First-principles data

- A15 V3Pd: r2SCAN+D3(BJ)+SOC cell volume V 107.3 Å³, number of atoms in the cell 8, volume per atom 13.42 Å³
- tetragonal Ta5Mo [P4/mmm]: r2SCAN+SOC cell volume V (6 atoms) 105.4 Å³
- orthorhombic TiNbO4 [Cmmm]: PBEsol cell volume V 132.2 Å³, number of formula units Z 2
- W4Se5Te3 [P3m1]: r2SCAN+rVV10 cell volume V (12 atoms) 269.1 Å³
- cubic NdTe [Fm-3m]: PBE+U cell volume V 258.5 Å³, number of formula units Z 4, volume per atom 32.31 Å³
- rhombohedral LiGePSe [R3m]: PET-OMat-S (machine-learned potential) cell volume V (hexagonal axes) 264.8 Å³, number of formula units Z 3
- tetragonal Fe2Pt3 [I4/mmm]: EAM (force field) cell volume V 132.3 Å³, number of formula units Z 2
- cubic Be4RuGe [F-43m]: optPBE-vdW cell volume V 235.7 Å³, number of formula units Z 4, volume per atom 9.820 Å³